First-principles data

| compound | symmetry | case | theory | remark | result |
|---|---|---|---|---|---|
| BiLu₅S₄ | No. 71 | - | GGA-PBEsol | without LO-TO splitting | highest optical phonon frequency at Γ 314 cm⁻¹ |
| C12H12Br6N6Re | P-1 | - | r²SCAN+rVV10 | - | m*_DOS (electrons) 7.6 m_0; conduction band effective density of states Nc at room temperature 5.3e+20 cm^-3; E(next same-spin CB) − E(lowest CB) 0.00 eV; effective hole mass for density of states calculations 13 m_0; NV (300 K) 1.2e+21 cm^-3; VB1–VB2 splitting in the spin channel of the VBM 0.08 eV |
| Ba₂Ge₂Te₅ | No. 33 | nitrogen dopant on a tellurium site, site 4a at 0.06 0.68 0.95 | r²SCAN+rVV10 with HSE06 band edges | - | N_unpaired (q = 0) 1; N_unpaired (q = -1) 0.00 |
| InY₄Si | No. 11 | - | r²SCAN | - | μ_0M_s 0.057 T; Fermi-level spin polarization 41 % |